Calculations on orthorhombic In4SbAs5 (Imm2) with SevenNet-l3i5 (machine-learned potential) yield a lowest optical phonon at the zone centre (negative if imaginary) of -27.45 cm⁻¹.
With r2SCAN + SOC, we obtain for tetragonal Zn2GeSiAs4 (I-42m) (remark: The undoped crystal's own electrons and holes change the coefficient by 10 μV/K or more up to 10¹⁹ per cm³ at 300 K, up to 10²⁰ at 600 K and up to 10²⁰ at 900 K, and the second set's often at heavier doping and lower temperature too. Those values, of which some even have their sign reversed, hang on the overlap, and on giving electrons and holes the same relaxation time. r2SCAN can close a real gap. HSE06 gives these bands a gap of 0.35 eV) a undoped Seebeck coefficient (300 K) of -46 μV/K, a undoped Seebeck coefficient (600 K) of -38 μV/K and a undoped Seebeck coefficient (900 K) of -32 μV/K.
With DFT-r2SCAN, we obtain for monoclinic Ag5Au5Sn2 (C2/m) a plasma frequency of 6.19 eV, a rms Fermi velocity of 9.62 ×10⁵ m/s, a resistivity times mean free path of 12.9 ×10⁻¹⁶ Ω m², a lowest plasma frequency of 5.79 eV, a highest plasma frequency of 6.51 eV and a resistivity times mean free path along best axis of 12.0 ×10⁻¹⁶ Ω m².
With r2SCAN with HSE06 band edges, we obtain for the sulfur vacancy in monoclinic K2Ag4S3 (C2/m) (Wyckoff position 4i (0.03, 0, 0.78), at the chemical potential limit that most favours the defect) (remark: further charges may be stable) a formation energy with Fermi level in mid gap of 1.49 eV.